Calculations on Y₅ZrRu₆ (space group #71) with r2SCAN yield an occupation n_4d per Y atom of 2.1, a barycentre of the filled part of the Y 4d band referenced to the Fermi energy of -1.88 eV, an occupation n_4d per Zr atom of 2.8, a barycentre of the filled part of the Zr 4d band referenced to the Fermi energy of -2.12 eV, an occupation n_4d per Ru atom of 7.5 and a barycentre of the filled part of the Ru 4d band referenced to the Fermi energy of -1.57 eV.
With r2SCAN+rVV10, we obtain for LiTl₃Br₄ (space group #31) an occupation n_6s per Tl atom of 1.9, an occupied Tl 6s band center relative to the valence band maximum of -3.81 eV, an occupation n_6p per Tl atom of 0.9, an occupation n_4p per Br atom of 5.5 and an occupied Br 4p band center relative to the valence band maximum of -1.81 eV.
Calculations on ScGaSn (space group Cmcm) with r2SCAN yield an occupation n_3d per Sc atom of 2.0, a barycentre of the filled part of the Sc 3d band referenced to the Fermi energy of -1.74 eV, an occupation n_4s per Ga atom of 1.2, a barycentre of the filled part of the Ga 4s band referenced to the Fermi energy of -5.71 eV, an occupation n_4p per Ga atom of 2.1 and a barycentre of the filled part of the Ga 4p band referenced to the Fermi energy of -3.09 eV.
With r2SCAN, we obtain for KCoAu₃(CN)₆ (space group #149) an occupation n_2p per C atom of 2.5, an occupied C 2p band center relative to the valence band maximum of -4.26 eV, an occupation n_2p per N atom of 3.7 and an occupied N 2p band center relative to the valence band maximum of -4.11 eV.
Calculations on Y2Pt3AgSn4 (space group P-4m2) with r2SCAN yield an occupation n_5s per Sn atom of 1.4, a barycentre of the filled part of the Sn 5s band referenced to the Fermi energy of -8.19 eV, an occupation n_5p per Sn atom of 2.9 and a barycentre of the filled part of the Sn 5p band referenced to the Fermi energy of -3.57 eV.
Calculations on BaTeO₃ (space group #4) with r2SCAN yield an occupation n_2p per O atom of 5.1 and an occupied O 2p band center relative to the valence band maximum of -1.70 eV.
Calculations on Au₄InSn₃ (space group #13) with r2SCAN yield an occupation n_5d per Au atom of 9.6, a barycentre of the filled part of the Au 5d band referenced to the Fermi energy of -4.85 eV, an occupation n_5s per In atom of 1.5, a barycentre of the filled part of the In 5s band referenced to the Fermi energy of -5.16 eV, an occupation n_5p per In atom of 1.9 and a barycentre of the filled part of the In 5p band referenced to the Fermi energy of -3.72 eV.
Calculations on K₂Ni₂CrSe₄ (space group #12) with r2SCAN yield an occupation n_4p per Se atom of 4.9 and a barycentre of the filled part of the Se 4p band referenced to the Fermi energy of -3.28 eV.
With r2SCAN, we obtain for GdRhSi3 (space group I4mm) an occupation n_5d per Gd atom of 2.2, a barycentre of the filled part of the Gd 5d band referenced to the Fermi energy of -3.40 eV, an occupation n_4f per Gd atom of 7.1, a barycentre of the filled part of the Gd 4f band referenced to the Fermi energy of -5.50 eV, an occupation n_4d per Rh atom of 8.4 and a barycentre of the filled part of the Rh 4d band referenced to the Fermi energy of -3.82 eV.
With r2SCAN, we obtain for Pt₂AgGe₄ (space group #12) an occupation n_5d per Pt atom of 8.9, a barycentre of the filled part of the Pt 5d band referenced to the Fermi energy of -4.37 eV, an occupation n_4d per Ag atom of 9.8, a barycentre of the filled part of the Ag 4d band referenced to the Fermi energy of -4.90 eV, an occupation n_4s per Ge atom of 1.6 and a barycentre of the filled part of the Ge 4s band referenced to the Fermi energy of -8.60 eV.
Calculations on Rb3AcSb2O6 (space group P-3m1) with r2SCAN yield an occupation n_4p per Rb atom of 5.9, an occupied Rb 4p band center relative to the valence band maximum of -9.90 eV, an occupation n_6d per Ac atom of 1.3, an occupied Ac 6d band center relative to the valence band maximum of -2.48 eV, an occupation n_5f per Ac atom of 0.6 and an occupied Ac 5f band center relative to the valence band maximum of -1.81 eV.
With r2SCAN, we obtain for La5CoGa2 (space group Pbam) an occupation n_5d per La atom of 2.2, a barycentre of the filled part of the La 5d band referenced to the Fermi energy of -1.37 eV, an occupation n_4f per La atom of 0.2, a barycentre of the filled part of the La 4f band referenced to the Fermi energy of -1.10 eV, an occupation n_3d per Co atom of 7.9 and a barycentre of the filled part of the Co 3d band referenced to the Fermi energy of -1.76 eV.
Calculations on Hf₃Ir₂In₃ (space group #189) with r2SCAN yield an occupation n_5p per In atom of 2.3 and a barycentre of the filled part of the In 5p band referenced to the Fermi energy of -3.40 eV.
Calculations on CsLaMnS₃ (space group #63) with r2SCAN+rVV10 yield an occupation n_5p per Cs atom of 6.0, an occupied Cs 5p band center relative to the valence band maximum of -7.89 eV, an occupation n_5d per La atom of 1.8, an occupation n_4f per La atom of 0.2, an occupied La 4f band center relative to the valence band maximum of -1.30 eV and an occupation n_3d per Mn atom of 5.4.
With r2SCAN, we obtain for Y₂Pt₄SnSi₃ (space group #115) an occupation n_4d per Y atom of 2.1, a barycentre of the filled part of the Y 4d band referenced to the Fermi energy of -2.89 eV, an occupation n_5d per Pt atom of 9.0, a barycentre of the filled part of the Pt 5d band referenced to the Fermi energy of -4.34 eV, an occupation n_5s per Sn atom of 1.3 and a barycentre of the filled part of the Sn 5s band referenced to the Fermi energy of -8.66 eV.
Calculations on SrCd2Ga2 (space group I4/mmm) with r2SCAN yield an occupation n_4d per Cd atom of 9.9, a barycentre of the filled part of the Cd 4d band referenced to the Fermi energy of -9.09 eV, an occupation n_4s per Ga atom of 1.4, a barycentre of the filled part of the Ga 4s band referenced to the Fermi energy of -6.29 eV, an occupation n_4p per Ga atom of 3.1 and a barycentre of the filled part of the Ga 4p band referenced to the Fermi energy of -2.21 eV.
Calculations on La₂CoRuGe₂ (space group #115) with r2SCAN yield an occupation n_5d per La atom of 2.3, a barycentre of the filled part of the La 5d band referenced to the Fermi energy of -2.04 eV, an occupation n_4f per La atom of 0.2, a barycentre of the filled part of the La 4f band referenced to the Fermi energy of -1.77 eV, an occupation n_3d per Co atom of 7.9 and a barycentre of the filled part of the Co 3d band referenced to the Fermi energy of -1.60 eV.
Calculations on TaNb (space group #11) with r2SCAN yield an occupation n_5d per Ta atom of 3.9, a barycentre of the filled part of the Ta 5d band referenced to the Fermi energy of -1.71 eV, an occupation n_4d per Nb atom of 4.3 and a barycentre of the filled part of the Nb 4d band referenced to the Fermi energy of -1.66 eV.
Calculations on K₃Y₂ScSe₆ (space group #12) with r2SCAN+rVV10 yield an occupation n_3p per K atom of 6.0, an occupied K 3p band center relative to the valence band maximum of -13.28 eV, an occupation n_4d per Y atom of 1.8, an occupation n_3d per Sc atom of 1.6, an occupation n_4p per Se atom of 4.9 and an occupied Se 4p band center relative to the valence band maximum of -1.68 eV.
Calculations on AgIn₄Sn₄ (space group #121) with r2SCAN yield an occupation n_4d per Ag atom of 9.7, a barycentre of the filled part of the Ag 4d band referenced to the Fermi energy of -5.76 eV, an occupation n_5s per In atom of 1.3, a barycentre of the filled part of the In 5s band referenced to the Fermi energy of -5.22 eV, an occupation n_5p per In atom of 1.9 and a barycentre of the filled part of the In 5p band referenced to the Fermi energy of -3.42 eV.
With r2SCAN+rVV10, we obtain for C₃₄H₃₀N₄O₁₂ (space group #2) an occupation n_2p per N atom of 3.5 and an occupied N 2p band center relative to the valence band maximum of -4.30 eV.
Calculations on BaDy₂CoO₅ (space group #62) with r2SCAN+U yield an occupation n_5p per Ba atom of 5.9, an occupied Ba 5p band center relative to the valence band maximum of -11.61 eV, an occupation n_5d per Dy atom of 1.3, an occupied Dy 5d band center relative to the valence band maximum of -3.14 eV, an occupation n_3d per Co atom of 7.2 and an occupied Co 3d band center relative to the valence band maximum of -2.90 eV.
Calculations on MnNi6Ge (space group P4/mmm) with r2SCAN yield an occupation n_3d per Mn atom of 5.7, a barycentre of the filled part of the Mn 3d band referenced to the Fermi energy of -2.73 eV, an occupation n_3d per Ni atom of 8.8, a barycentre of the filled part of the Ni 3d band referenced to the Fermi energy of -2.19 eV, an occupation n_4s per Ge atom of 1.5 and a barycentre of the filled part of the Ge 4s band referenced to the Fermi energy of -9.91 eV.
With r2SCAN, we obtain for Ba₂Ga₃Ge₅ (space group #115) an occupation n_5p per Ba atom of 5.9, a barycentre of the filled part of the Ba 5p band referenced to the Fermi energy of -14.07 eV, an occupation n_4s per Ga atom of 1.2, a barycentre of the filled part of the Ga 4s band referenced to the Fermi energy of -6.52 eV, an occupation n_4p per Ga atom of 2.2 and a barycentre of the filled part of the Ga 4p band referenced to the Fermi energy of -3.57 eV.